Simulation summary

GGA-PBEsol gives Al1 Ga2 Ir2 Ni1 Ti3 (Amm2) a unit-cell volume (18 atoms) of 258.8 Å³ and a volume per atom of 14.38 Å³.

r2SCAN+D3(BJ) predicts that O3 Sr1 (Aea2) has a unit-cell volume (Z = 4) of 225.1 Å³.

AM05 predicts that Hf2Co2Ag (P4/mbm) has a unit-cell volume of 153.6 Å³ and a number of formula units Z of 2.

r²SCAN predicts that Ag12 Ca1 (I4/mmm) has a unit-cell volume of 494.5 Å³, a number of formula units Z of 2 and a volume per atom of 19.02 Å³.

LDA predicts that SmTe (Fm-3m) has a unit-cell volume of 246.4 Å³, a number of atoms in the cell of 8 and a volume per atom of 30.80 Å³.

r²SCAN gives kotulskite (palladium monotelluride) a unit-cell volume of 86.95 Å³, a number of formula units Z of 2 and a volume per atom of 21.74 Å³.

r²SCAN gives KClO₂ (potassium chlorite) (Cmcm) a unit-cell volume of 285.6 Å³ and a number of formula units Z of 4.

HSE06 predicts that VMo2CrO6 (R3) has a unit-cell volume (hexagonal axes, 30 atoms) of 287.5 Å³.